Computed values

At the r²SCAN level, As1 In2 Y5 in I4/mcm shows an electron population outside the atomic regions per formula unit of 0.25.

At the HSEsol level, Ba3 Ca2 O6 Sr1 in P-62m shows a theoretical band gap Eg of 4.02 eV.

According to r²SCAN, Ba1 Nd2 O5 Zn1 in I4/mcm has a compression modulus of 129 GPa.

According to vdW-DF-cx, the (311) surface of L12 CrPt3 in Pm-3m (3.5 Å film) (remark: doubtful: it includes the strain energy of another functional's geometry) has an E_surf of 2.67 J/m².